First-principles data

* Ti2CdAu in P4mm, tetragonal, 1 + 1 superlattice: PBEsol cell volume per atom 17.1 A^3/atom
* Ag3BrI2 in Imm2: r2SCAN ΔH_f -0.45 eV atom⁻¹
* tausonite (strontium titanium oxide): LDA B_0 202 GPa [observed: bulk modulus 183 GPa (cubic, polycrystal, 293 K)]
* Na2C6O4Br2·4H2O in P-1, triclinic: r2SCAN r2SCAN gap without SOC 1.59 eV
* SrPb2Te3 in Immm, orthorhombic: LDA (VWN) directional harmonic mean hole mass ⟨1/m_h*⟩⁻¹ 0.171 mₑ
* X1-lanthanum oxyorthosilicate: r2SCAN Si-site V_zz 2.60 ×10²¹ V/m², EFG asymmetry parameter η at the Si site 0.25
* In2S3 (indium sulphide) in I41md, tetragonal: r2SCAN+rVV10 minimum indium–sulfur bond distance d_min 2.41 Å
* HfZr2TiO8 in Cmm2: HSE06+BSE electron–hole binding energy of the lowest direct excitonic state 0.703 eV, n_BSE(589 nm) 2.279
* Cu3Ge(100)/AlInP2(100) [zincblende (110)]: r2SCAN+rVV10 with HSE06 band edges (remark: this method failed a lab check: a barrier's change between two metals on one substrate) Schottky barrier height for electrons 0.893 eV, Schottky barrier height for holes 1.29 eV
* VB4O7 in Cmcm, orthorhombic, at 600 K: r2SCAN+U 50% thermal conductivity accumulation frequency at 100 nm grain size 150 1/cm, 90% thermal conductivity accumulation frequency at 100 nm grain size 580 1/cm
* CaAu3B in P-6m2, hexagonal: PBEsol lowest q = 0 optical phonon frequency ν_opt (minus sign if imaginary) 18.61 1/cm
* Zn2MoO4(SeO3) in P21: revPBE (remark: it relaxed far from the starting structure) ΔH_f -1.40 eV atom⁻¹
* ScZrGa4 in Imm2: r2SCAN modulus of rigidity 66.1 GPa, Young's modulus 164 GPa, transverse contraction ratio 0.24, theoretical density 6.56 g/cc, bulk modulus 104 GPa, A_U 0.20
* Zn4SeTe3 in P4/mmm: HSE06 lowest q = 0 optical phonon frequency ν_opt (minus sign if imaginary) -90.81 1/cm
* Cs2HgCl4 in Pnma: BEEF-vdW ΔH_f -1.57 eV atom⁻¹
* CuBi in Pmma, orthorhombic: r2SCAN+rVV10 unscreened Drude plasma energy 4.96 eV, minimum unscreened ħω_p over polarizations 2.11 eV, energy of the lowest plasmon mode 13.24 eV, LSPR quality factor −ε′/ε″ (λ = 633 nm) 0.08, fraction of incident sunlight absorbed by an opaque specimen 39 %, daylight transmission at 10 nm thickness 24 %